DFT results

AlCaSiH in P3m1, No. 156 was studied in r²SCANh, where its net moment equals 0.0 μB/atom.
Within r²SCAN+rVV10, the (02-21) surface of LaAlN2 in P3121 (remark: may be polar) is found to have a surface energy of 2.1 J/m2.
Within GGA-PBEsol, Se substituting for N (site 1 of 2) in Hf3CN2 in P6322 (8.33% Se) is found to have a density of states within about 0.4 eV of the Fermi level of 0.266 states/eV per atom.
Within r²SCAN+rVV10, Ni5V2O12 in P-1 is found to have a net moment of 0.0 μB/atom.
SmRbS2 in R-3m, No. 166 was studied in HSE06 hybrid DFT (remark: 4f levels left out), where its calculated least direct gap equals 3.64 eV.
Within GGA-PBEsol, CdSnSSe in R3m is found to have a density of 6.148 g/cm³, a mean distance to the nearest neighbour of 2.798 Å, a lattice constant a of 4.053 Å, a lattice constant c of 19.49 Å and a mean distance from the Cd site to its 6 nearest neighbours of 2.787 Å.
Within r²SCAN+rVV10, MoVO5F in Pm, No. 6 is found to have a volume of 12 Å³/atom.
Within r²SCAN+rVV10, Gd3NCl6 in C2/m, No. 12 is found to have a density of 4.87 g/cm³, an energy above competing phases of 103 meV/atom and a cohesive energy of 5.02 eV/atom.
RuLaH4 in Ama2, No. 40 was studied in r²SCAN+rVV10, where its spin polarisation of the current, negative for the minority spin equals 0.0 %, its root-mean-square Fermi velocity equals 6.15 10⁵ m/s, its lowest plasma frequency of any direction equals 0.74 eV, its resistivity times mean free path equals 28.2 10⁻¹⁶ Ω m², its resistivity times mean free path, along the best axis equals 9.9 10⁻¹⁶ Ω m² and its resistivity times mean free path, along the worst axis equals 550.5 10⁻¹⁶ Ω m².
Within r2SCAN meta-GGA, AgLi3Cl4 in P-43m, No. 215 is found to have a volume of 22 Å³/atom.
Within r²SCAN+rVV10, CdMg2Cl6 in P-31m, No. 162 is found to have a density of 2.99 g/cm³, an energy above competing phases of 8 meV/atom and a cohesive energy of 3.38 eV/atom.
Experiment gives AgBr (Fm-3m) at ambient pressure a band gap of 2.68 eV. bromargyrite (AgBr) (at a pressure of 8 GPa) was studied in GFN1-xTB (tight binding), where its calculated band gap equals 1.7 eV.
When unstrained SiC (3C, F-43m) is measured, the hole mass is 0.45 m_e. Within revPBE+D3(BJ), 3C-SiC in F-43m (+2% uniaxial strain along [110], other dimensions held) is found to have a hole mass (harmonic mean over directions) of 0.499 m_e, an energy relative to the unstrained cell of 6.326 meV/atom and a uniaxial stress, positive in tension of 9.907 GPa.
Measurements on CdF2 (Fm-3m) find an electron mass of 0.4 m_e. Within DFT-LDA, fluorite CdF2 in Fm-3m, No. 225 is found to have a mean electron mass of 0.37 m_e.
Within GGA-PBEsol, AlB2N2P in P3m1, No. 156 (biaxially strained by -1.5% in the (0001) plane) is found to have an energy relative to the unstrained cell of 6.129 meV/atom and a mean in-plane stress, positive in tension of -6.712 GPa.
Within HSE06 hybrid DFT, Na6O8S2 in P3m1, No. 156 is found to have a calculated band gap of 4.4 eV.
Within r²SCAN+U, CoLaO3 in P2_1/c, No. 14 is found to have a lead of parallel spins with both orders on one structure of 25.8 meV per magnetic atom, a change of the lead of parallel spins for each 1% more volume of 1.22 meV per magnetic atom, an excess volume of parallel spins over the opposed order of 0.10 % and a size of the moments with parallel spins over that in the opposed order of 1.02.
In experiments on GaP (F-43m), the hole mass is 0.6 m_e (cubic). zinc-blende GaP was studied in RPBE+D3, where its hole mass (harmonic mean over directions) equals 0.206 m_e.
In experiments on ZnCu2SiS4 (wurtz-stannite, Pmn21), the smallest direct gap is 3.32 eV (300 K). stannite ZnCu2SiS4 was studied in PBEsol0, where its calculated smallest direct gap equals 3.353 eV.
Within PBE+D3(BJ), a 2D form of BiSb3SeTe5 in Cm, No. 8 (3L) is found to have a cleavage energy of 0.5 J/m2.
NaCs2SbCl6 in R3m, No. 160 was studied in r²SCAN+rVV10, where its energy of formation equals -1.7 eV/atom.
TlKTe2 in I4/mcm, No. 140 was studied in r²SCAN+rVV10, where its density equals 6.04 g/cm³ and its cohesive energy equals 2.73 eV/atom.
Al2GaBN4 in I-42m, No. 121 (biaxially strained by +0.8% in the (100) plane) was studied in DFT-LDA, where its mean electron mass equals 0.38 m_e.
Within r2SCAN meta-GGA, MnThGe in P4/nmm, No. 129 is found to have a calculated band gap of 0.0 eV.
ThCs2I6 in Fm-3m, No. 225 was studied in r²SCAN+rVV10, where its volume equals 47 Å³/atom.
Measurements on SrO (Fm-3m) find a formation enthalpy of -592 kJ/mol, or -3.07 eV/atom (298 K). Within GGA-PBEsol, rock-salt SrO in Fm-3m is found to have an energy of formation of -2.8 eV/atom.
In the lab, La2S3 (γ, Th3P4-defect structure, I-43d) shows an optical gap of 2.9 eV. Within GGA-PBEsol, La2S3 in P-3m1 is found to have a calculated smallest direct gap of 2.113 eV.
TaAgO3 in R-3c, No. 167 was studied in HSE06 hybrid DFT, where its net moment equals 0.0 μB/atom.
Within r2SCAN meta-GGA, Na11Mn8P9O4 in P2, No. 3 is found to have a density of 2.96 g/cm³, an energy above competing phases of 43 meV/atom and a cohesive energy of 3.57 eV/atom.
ReBeB2 in P-6m2 was studied in r2SCAN meta-GGA, where its density equals 10.02 g/cm³, its cohesive energy equals 6.13 eV/atom and its states at Fermi level equals 0.28 per eV per atom.
Within DFT-LDA, TiNiS2 in P3m1, No. 156 is found to have an energy of formation of -1.2 eV/atom.
CoAgLiF6 in Pc, No. 7 was studied in r2SCAN meta-GGA, where its largest altermagnetic splitting equals 0.34 eV, its mean altermagnetic splitting equals 0.055 eV and its lead of the best altermagnetic order over the best other equals 6.6 meV per magnetic atom.